| Crystal | Space group | Case | Functional | Remark | Result |
|---|---|---|---|---|---|
| TaAl3 | P4/mmm | - | DFT-HSE06 | - | average v_F 7.616 10⁵ m/s |
| T2-Mo₅SiB₂ | - | - | DFT-r2SCAN | - | ω_p 4.67 eV; RMS Fermi velocity 4.33 ×10⁵ m/s; ρλ 10.4 ×10⁻¹⁶ Ω m²; ω_p,min 4.51 eV; largest principal value of ω_p 4.96 eV; electrical resistivity times electron mean free path (ρ·λ) for transport along the best axis 8.91 ×10⁻¹⁶ Ω m² |
| BN | F-43m | Ta migration by the interstitial mechanism, zinc-blende, charge +2, unpaired electrons: 1 | DFT-r2SCAN | - | E_mig for 3D diffusion 2.36 eV |
| CsAgCl₂ | Cmcm | - | r2SCAN+rVV10 | - | dE_g/dP 24.9 meV/GPa; calculated slope of E_g versus the natural logarithm of volume -0.63 eV; calculated dE_g^dir/d ln V -1.92 eV; bulk modulus B 25.5 GPa |
| Co2CuGe | I4/mmm | - | DFT-r2SCAN | - | imaginary part of the interband dielectric function at 3 eV 11; imaginary part of the interband dielectric function at 5 eV 8.5 |
| La₃Sb₂Se | P3̄m1 | - | r2SCAN+rVV10 | - | elastic constant C11 107 GPa; elastic constant C12 32.9 GPa; elastic constant C13 47.8 GPa; elastic constant C33 89.5 GPa; elastic constant C44 53.0 GPa; elastic constant C14 21.1 GPa |
| RuAl(110) on HfO2(210) (polar orthorhombic hafnia structure) | - | - | r2SCAN+rVV10 | this method failed a lab check: a work of adhesion's change between two substrates | work of separation (WoS) 1.51 J m⁻²; interfacial work of adhesion (bounded above by 2γ of the metal) 1.51 J m⁻²; contact angle θ 116 degrees |
| CaLaAgTe₃ | P2₁/m | - | DFT-PBEsol | - | cell volume per atom 30 A^3/atom |
| TiSi | Cmcm | - | DFT-r2SCAN | - | plasma frequency ω_p 3.1 eV; rms electron speed at E_F 0.42 ×10⁶ m/s; ω_log 29 meV; root-mean-square phonon energy ħω_2 weighted by electron–phonon coupling 34 meV; λ⟨ω²⟩ 180 meV²; phonon energy at which the cumulative electron-phonon coupling λ(ω) reaches half its total 29 meV |
| La3Ag3Al8 | Immm | - | DFT-r2SCAN | - | imaginary part of the interband dielectric function at 0.5 eV 60; imaginary part of the interband dielectric function at 0.75 eV 47; imaginary part of the interband dielectric function at 1 eV 47; imaginary part of the interband dielectric function at 1.25 eV 35; imaginary part of the interband dielectric function at 1.5 eV 36; imaginary part of the interband dielectric function at 2 eV 29 |
| NiSc₇W₁₂O₄₈ | P1 | - | DFT-r2SCAN | - | ρ 4.54 g cm⁻³; formation energy with respect to competing phases 24 meV/atom; cohesive energy of the solid 6.56 eV atom⁻¹ |
| Ba₂AlGeP | P2₁/m | 600 K | r2SCAN+rVV10 | - | median mean free path of heat-carrying phonons 12 nm; median v_g of heat-carrying phonons 1.8 km/s; median τ_ph (heat carriers) 6.1 ps |